First-principles data

orthorhombic Hf3Nb3H (Pmm2, #25); r²SCAN; total magnetic moment per atom 0.00 μB per atom